- Hf3O3N2 (Cm), N vacancy, site 2a at 0.82 0 0.06: DD-RSH-CAM (remark: further charges may be stable) charge-state transition level (3+/2+) referenced to the VBM 2.28 eV, charge-state transition level (3+/2+) under the CBM 3.08 eV, charge-state transition level (2+/1+) referenced to the VBM 2.97 eV, charge-state transition level (2+/1+) under the CBM 2.40 eV, charge-state transition level (1+/0) referenced to the VBM 4.51 eV, charge-state transition level (1+/0) under the CBM 0.85 eV
- cubic TlBi3F10 (Fm-3m, No. 225): r2SCAN F_vib including zero-point energy at 50 K 33 meV per atom, F_vib including zero-point energy at 100 K 29 meV per atom, F_vib including zero-point energy at 200 K 9 meV per atom, F_vib including zero-point energy at 298 K -21 meV per atom, F_vib including zero-point energy at 600 K -156 meV per atom, F_vib including zero-point energy at 1000 K -393 meV per atom
- orthorhombic Ca4NiSn8 (Pmm2, No. 25): r2SCAN calcium 3d density of states at the Fermi energy per eV per calcium atom 0.39, nickel 3d density of states at the Fermi energy per eV per nickel atom 0.43, tin 5s density of states at the Fermi energy per eV per tin atom 0.064, tin 5p density of states at the Fermi energy per eV per tin atom 0.45
- RhPt, (10-11)-oriented film, parent-cubic {533} orientation, thickness of about 9 Å, with replacement of the outermost platinum by cobalt: PBEsol net magnetic moment μ 0.34 μB/atom
- monoclinic PbTaF7 (P21/m, No. 11), holes: HSE06+SOC Seebeck coefficient at 600 K and a carrier concentration of 1e+18 cm⁻³ 744 uV/K, Seebeck coefficient at 600 K and a carrier concentration of 1e+19 cm⁻³ 545 uV/K, Seebeck coefficient at 600 K and a carrier concentration of 1e+20 cm⁻³ 347 uV/K, Seebeck coefficient at 600 K and a carrier concentration of 1e+21 cm⁻³ 154 uV/K
- monoclinic C12H14CaN2O8 (C2/m, No. 12): r²SCAN+rVV10 CBM effective mass 15.00 m0
- half-Heusler HfPdSn (F-43m): r2SCAN max. EO coefficient rij 1.07 pm/V, maximum electro-optic figure of merit n³r 76.6 pm/V, maximum electro-optic figure of merit n³r/ε (ε along the field) 3.59 pm/V, refractive index (RI) 4.158
- monoclinic In2PbGeTe2 (Cm, No. 8), ε_biax = +3% in the (001) plane: rVV10 frequency of the lowest Γ-point optical mode (negative values denote imaginary frequencies) 24.31 cm⁻¹
- monoclinic Ba6PN2 (C2/m, No. 12): r²SCAN+rVV10 elastic tensor component C44 10.9 GPa, elastic tensor component C55 10.3 GPa, elastic tensor component C66 2.5 GPa, elastic tensor component C15 -5.8 GPa, elastic tensor component C25 4.3 GPa, elastic tensor component C35 9.7 GPa
- tetragonal Sr2Ir2AlSi (P4mm, No. 99): r2SCAN principal EFG component Vzz at the Al site 0.71 ×10²¹ V/m², EFG asymmetry parameter η at the Al site 0.00, Al quadrupolar coupling constant CQ (absolute value) 2.50 MHz, highest pure quadrupole resonance frequency of aluminum 0.750 MHz, principal EFG component Vzz at the Si site 1.11 ×10²¹ V/m², EFG asymmetry parameter η at the Si site 0.00
- orthorhombic NdBr2Cl (Cmcm, No. 63): r²SCAN+rVV10 (remark: 4f levels left out) E above hull 14 meV per atom, density ρ 4.91 g cm⁻³
- cubic MgZn3Se4 (P-43m, No. 215), point defect Al_Mg: r²SCAN with HSE06 band edges charge-state transition level (1+/0) referenced to the VBM 2.61 eV, charge-state transition level (1+/0) under the CBM 0.03 eV
- trigonal CaMn2P2 (P-3m1, No. 164): PBEsol frequency of the lowest Γ-point optical mode (negative values denote imaginary frequencies) 156.0 cm⁻¹
- Mg2BiN (R-3m): r2SCAN interband imaginary permittivity ε″ at 3 eV 8.9, interband imaginary permittivity ε″ at 5 eV 8.8
- Nb3W2B6 (Cmmm): r2SCAN (remark: metallic, and in good metals electrons carry most of the heat) B/G 1.49, longitudinal acoustic velocity 7.56 km/s, transverse sound velocity 4.51 km/s, Debye velocity 4.99 km/s, ΘD 681 K, minimal lattice thermal conductivity (k_min) 1.9 W/mK
- orthorhombic SrY2S4 (Pnma, No. 62), for T = 600 K: r2SCAN frequency at 50% cumulative lattice thermal conductivity 50 cm⁻¹, frequency at 90% cumulative lattice thermal conductivity 143 cm⁻¹